Simulation summary

- IrGe (Pnma): r²SCAN unit cell volume 125.2 Å³, number of formula units Z 4
- Zn3PbSSe3 (Pmm2): PET-MAD-S 1.6 (machine-learned potential) cell volume 201.4 Å³, number of atoms in the cell 8